First-principles data

MgTi2O4 (R3m), (0001)-oriented surface | r²SCAN | surface energy 1.50 J/m2
Sr2WO5 (Pnma), (100)-oriented surface, terminated by 2 O, with Sr (out of SrW), O, W (out of SrW) and O beneath | r²SCAN | calculated gap at face 3.21 eV
orthorhombic SiSe2, at T = 600 K | r²SCAN+rVV10 | frequency below which heat is carried (50%) 104 cm-1 | frequency below which heat is carried (90%) 218 cm-1
Ba2PtZn6Al (R-3m) | r²SCAN (remark: metallic, and in good metals electrons carry most of the heat) | bulk over shear modulus 3.09 | longitudinal sound speed 3.60 km/s | transverse sound speed 1.71 km/s | mean sound speed 1.92 km/s | Debye temperature 203 K | minimum lattice thermal conductivity 0.49 W/(m K)
Ag3SeF (P21/c) | HSE06 | calculated least direct gap 0.81 eV | calculated band gap with spin-orbit coupling 0.72 eV | calculated least direct gap with spin-orbit coupling 0.81 eV
Nb6AlTe (Pm-3) | PBEsol + spin-orbit coupling | plasma energy 2.8 eV | root mean square Fermi speed 0.18 ×10⁶ m/s | states of both spins at Fermi level 1.62 per eV per atom | electron phonon coupling lambda 1.36 | transport electron phonon coupling 1.47 | phonon energy below which half of the transport coupling lies 19 meV
ordered Ba0.25Ca0.75F2 (Pm-3m) | r²SCAN | static dielectric constant 8.3
GaGeTe3 (Cmc21) | r²SCAN+rVV10 (remark: elastically unstable) | density 5.88 g/cm³
B2 RuAl (Pm-3m) | r²SCAN | width of the hyperbolic range of photon energy 0.00 eV | chroma C* 34 | lightness L* 63 | redness a* 34 | yellowness b* -1 | least plasma energy over polarisations 8.02 eV
CaSrZnN2 (I4mm) | GGA-PBEsol | shear modulus (Hill average) 40.61 GPa | Young's modulus (Hill average) 103.8 GPa | elastic constant C11 136.6 GPa | elastic constant C12 34.35 GPa | elastic constant C13 43.12 GPa
CuInSnSe4 (I-4), interstitial Al atom (Al_i) | a hydrogen-like model (on r²SCAN's band mass) (remark: a hydrogen-like estimate) | defect's donor level, below the conduction-band bottom 0.01 eV
WPt5Cu2 (I4/mmm) | r²SCAN | elastic constant (C11) 348 GPa | elastic constant (C12) 191 GPa | elastic constant (C13) 209 GPa | elastic constant (C33) 286 GPa | elastic constant (C44) 104 GPa | elastic constant (C66) 130 GPa
cubic BP (110) with a monoclinic Ga2Se3 (010) overlayer | r²SCAN+rVV10 with HSE06 band edges | valence offset (film less substrate) -0.79 eV | conduction offset (film less substrate) -0.68 eV
La2NiSiI2 (P3m1) | r²SCAN+rVV10 | electron density of states mass 16 m_e | effective density of conduction states at 300 K 1.6e+21 per cm³ | distance to the next conduction band 0.15 eV | hole mass 0.89 m_e | hole density of states mass 2.4 m_e | effective density of valence states at 300 K 9.2e+19 per cm³
BeCd2Se3 (P3m1) | r²SCAN+D3(BJ)-ATM | formation energy -0.70 eV/atom
MgGa2Se3Te (P1), -0.75% uniaxial deformation along [010] | r²SCAN | energy relative to the unstrained cell 0.163 meV/atom | uniaxial stress, positive in tension -0.255 GPa